Within r2SCAN+rVV10, CsSnSb (P6₃mc, hexagonal) is found to have a bulk modulus B_0 of 25 GPa.

YCuSeS (P3m1, trigonal) was studied in r2SCAN, where its bulk modulus B_0 equals 74 GPa.

Ti2MnPd9 (P4/mmm) was studied in r2SCAN, where its bulk modulus B_0 equals 181 GPa.

Zr2Ta (C2/m) was studied in r2SCAN, where its bulk modulus B_0 equals 105 GPa.

CaLaAl₃O₇ (Cmm2, orthorhombic) was studied in r2SCAN, where its bulk modulus B_0 equals 120 GPa.

Within r2SCAN, YMn₂Al₂C (P4/mmm, tetragonal) is found to have a bulk modulus B_0 of 103 GPa.

Within r2SCAN, Sc7Ir2Se2 (Imm2) is found to have a bulk modulus B_0 of 93 GPa.

Within r2SCAN, MgHfIr₂ (P4/mmm, tetragonal) is found to have a bulk modulus B_0 of 186 GPa.